Simulation summary

Task: estimate the DFT (r2SCAN) result for KLuZnTe3 (Cmcm).
Answer: shear modulus μ 10 GPa and modulus of elasticity 25 GPa

Task: estimate the r2SCAN with HSE06 band edges result for interstitial Ti in Si2ON2 (Cmc21).
Answer: zero-phonon line for hole capture in charge state +1 3.64 eV, relaxation energy for hole capture in charge state +1 0.78 eV, average phonon energy ⟨ħω⟩ for hole trapping at a defect of charge +1 79 meV, lower bound on the electron–phonon coupling strength (Huang–Rhys S) for hole capture at defect charge +1 9.8, ΔE_b (classical, nonradiative hole capture, q = +1) 2.65 eV and PL band maximum ħω_max for radiative capture of a VBM hole in charge state +1 2.87 eV

Task: estimate the DFT (r2SCAN) result for MoPd2Au2 (P-3m1).
Answer: real part of the dielectric function at 633 nm -8.5 and imaginary part of the dielectric constant at a wavelength of 633 nm 20

Q: What does DFT (r2SCAN) give for orthorhombic Ga5P3Te2S (Pmm2) (at 300 K)?
A: The phonon thermal conductivity is 13 W/m·K, the monoisotopic lattice thermal conductivity is 13 W/m·K, the lattice contribution to the thermal conductivity with 100 nm grains is 5.6 W/m·K, the lattice thermal diffusivity is 7.9 mm²/s, the volumetric heat capacity at constant volume is 1.59 MJ/(m³ K) and the anharmonic linewidth/frequency (heat-capacity-weighted, %) is 0.71.

Task: estimate the DFT (r2SCAN) result for Ni2Al (I4/mcm) (at 8 GPa).
Answer: lowest zone-center optical phonon frequency (negative if imaginary) -51.27 cm^-1

Task: estimate the r2SCAN+rVV10 with HSE06 band edges result for a Cd antisite on the Zn site in orthorhombic CdZn4Te4S (Imm2) (site 4d at 0 0.2 0.05, in the growth that favours it most).
Answer: defect formation energy ΔH_D,q (q = 0, E_F = E_V) 0.13 eV

Task: estimate the DFT (r2SCAN) result for rhombohedral Mn23B3C3 (R3m).
Answer: first-neighbor distance r(Mn–C) 2.03 Å, first-neighbor distance r(Mn–B) 2.12 Å and shortest Mn–Mn distance 2.40 Å

Task: estimate the r2SCAN+rVV10 result for Ba6CoIn2Ta3O18 (R-3m).
Answer: shear modulus μ 57 GPa and modulus of elasticity 151 GPa